Computed values

When EuBi<sub>2</sub>S<sub>4</sub> (Pnma, #62) is calculated with r²SCAN, the S<sub>vib</sub> at 50 K is 48.3 J/(mol K), the S<sub>vib</sub> at 100 K is 114.8 J/(mol K), the S<sub>vib</sub> at 200 K is 213.5 J/(mol K), the S<sub>vib</sub> at 298 K is 278.6 J/(mol K), the S<sub>vib</sub> at 600 K is 397.6 J/(mol K) and the S<sub>vib</sub> at 1000 K is 485.8 J/(mol K).

We ran r²SCAN on MgCrSe<sub>2</sub> (P4/mmm, #123) and found that its S<sub>vib</sub> at 50 K is 12.8 J/(mol K), its S<sub>vib</sub> at 100 K is 46.0 J/(mol K), its S<sub>vib</sub> at 200 K is 101.2 J/(mol K), its S<sub>vib</sub> at 298 K is 138.0 J/(mol K), its S<sub>vib</sub> at 600 K is 205.6 J/(mol K) and its S<sub>vib</sub> at 1000 K is 256.0 J/(mol K).

When BaZn<sub>2</sub>As<sub>2</sub> (Fddd, #70) is calculated with r²SCAN+rVV10, the S<sub>vib</sub> at 50 K is 30.5 J/(mol K), the S<sub>vib</sub> at 100 K is 81.0 J/(mol K), the S<sub>vib</sub> at 200 K is 154.0 J/(mol K), the S<sub>vib</sub> at 298 K is 201.0 J/(mol K), the S<sub>vib</sub> at 600 K is 286.0 J/(mol K) and the S<sub>vib</sub> at 1000 K is 349.5 J/(mol K).

We ran r²SCAN+U on La2FeGeO6 (P-1) and found that its S<sub>vib</sub> at 50 K is 17 J/(mol K), its S<sub>vib</sub> at 100 K is 61 J/(mol K), its S<sub>vib</sub> at 200 K is 149 J/(mol K), its S<sub>vib</sub> at 298 K is 223 J/(mol K), its S<sub>vib</sub> at 600 K is 377 J/(mol K) and its S<sub>vib</sub> at 1000 K is 500 J/(mol K).

We ran r²SCAN on TlPd<sub>3</sub>O<sub>4</sub> (Fm-3m, #225) and found that its S<sub>vib</sub> at 50 K is 27.2 J/(mol K), its S<sub>vib</sub> at 100 K is 64.8 J/(mol K), its S<sub>vib</sub> at 200 K is 132.8 J/(mol K), its S<sub>vib</sub> at 298 K is 188.8 J/(mol K), its S<sub>vib</sub> at 600 K is 308.8 J/(mol K) and its S<sub>vib</sub> at 1000 K is 406.4 J/(mol K).

When FeAsP (P21/c) is calculated with r²SCAN, the S<sub>vib</sub> at 50 K is 1.8 J/(mol K), the S<sub>vib</sub> at 100 K is 11.4 J/(mol K), the S<sub>vib</sub> at 200 K is 39.3 J/(mol K), the S<sub>vib</sub> at 298 K is 62.7 J/(mol K), the S<sub>vib</sub> at 600 K is 110.7 J/(mol K) and the S<sub>vib</sub> at 1000 K is 147.9 J/(mol K).

When NiCu (P63/mmc) is calculated with r²SCAN, the S<sub>vib</sub> at 50 K is 3.0 J/(mol K), the S<sub>vib</sub> at 100 K is 15.0 J/(mol K), the S<sub>vib</sub> at 200 K is 39.8 J/(mol K), the S<sub>vib</sub> at 298 K is 57.6 J/(mol K), the S<sub>vib</sub> at 600 K is 91.0 J/(mol K) and the S<sub>vib</sub> at 1000 K is 116.2 J/(mol K).

When Na<sub>2</sub>Mg<sub>2</sub>FeH<sub>8</sub> (Pbam, #55) is calculated with r²SCAN, the S<sub>vib</sub> at 50 K is 9 J/(mol K), the S<sub>vib</sub> at 100 K is 40 J/(mol K), the S<sub>vib</sub> at 200 K is 108 J/(mol K), the S<sub>vib</sub> at 298 K is 165 J/(mol K), the S<sub>vib</sub> at 600 K is 308 J/(mol K) and the S<sub>vib</sub> at 1000 K is 445 J/(mol K).

When Na6ZnSn2 (C2/m) is calculated with r²SCAN, the S<sub>vib</sub> at 50 K is 69.3 J/(mol K), the S<sub>vib</sub> at 100 K is 169.2 J/(mol K), the S<sub>vib</sub> at 200 K is 305.1 J/(mol K), the S<sub>vib</sub> at 298 K is 391.5 J/(mol K), the S<sub>vib</sub> at 600 K is 545.4 J/(mol K) and the S<sub>vib</sub> at 1000 K is 659.7 J/(mol K).

We ran r²SCAN on Mn<sub>2</sub>GaGe (I4mm, #107) and found that its S<sub>vib</sub> at 50 K is 10.8 J/(mol K), its S<sub>vib</sub> at 100 K is 42.0 J/(mol K), its S<sub>vib</sub> at 200 K is 95.6 J/(mol K), its S<sub>vib</sub> at 298 K is 132.4 J/(mol K), its S<sub>vib</sub> at 600 K is 200.0 J/(mol K) and its S<sub>vib</sub> at 1000 K is 250.4 J/(mol K).

When TlPO<sub>4</sub> (Cmcm, #63) is calculated with r²SCAN, the S<sub>vib</sub> at 50 K is 13.8 J/(mol K), the S<sub>vib</sub> at 100 K is 39.0 J/(mol K), the S<sub>vib</sub> at 200 K is 84.0 J/(mol K), the S<sub>vib</sub> at 298 K is 120.6 J/(mol K), the S<sub>vib</sub> at 600 K is 203.4 J/(mol K) and the S<sub>vib</sub> at 1000 K is 273.6 J/(mol K).

We ran r²SCAN on NbRhSn half-Heusler and found that its S<sub>vib</sub> at 50 K is 6.9 J/(mol K), its S<sub>vib</sub> at 100 K is 28.5 J/(mol K), its S<sub>vib</sub> at 200 K is 67.8 J/(mol K), its S<sub>vib</sub> at 298 K is 95.1 J/(mol K), its S<sub>vib</sub> at 600 K is 145.5 J/(mol K) and its S<sub>vib</sub> at 1000 K is 183.6 J/(mol K).